Computed values

At the r2SCAN level, Na2SnGeCl6 (space group R3) (on the lattice of Na2SnGeBr6) (remark: without LO-TO splitting) shows an ω_max(Γ) of 307 cm-1.